Crystal	Space group	Functional	Result
Co6ZnGaGe4	P6/mmm	AM05	density of states within about 0.4 eV of the Fermi level 0.904 states/eV per atom; spin polarisation near the Fermi level -9.59 %; largest spin moment on one atom 0.421 μB
SnTl2MnPo4	I-42m	r2SCAN+rVV10	mean Bader basin volume (Mn) 17.6 Å³; mean Bader basin volume (Tl) 30.1 Å³; mean Bader basin volume (Sn) 26.0 Å³; mean Bader basin volume (Po) 41.6 Å³
Zr3PdPt2Zn2Al	Amm2	r2SCAN	interband ε2 (3 eV) 13; interband ε2 (5 eV) 11
Rh2Zr3Si4	C2/m	r2SCAN	mean Bader charge (Zr) 1.57 e; mean Bader charge (Rh) -1.31 e; mean Bader charge (Si) -0.52 e